DFT results

AlSbTeZn in R3m, p-type transport by HSE06 + spin-orbit coupling -> maximum PF/τ at 300 K 5.1 ×10¹⁰ W/(m K² s), maximum PF/τ at 600 K 16 ×10¹⁰ W/(m K² s), maximum PF/τ at 900 K 30 ×10¹⁰ W/(m K² s)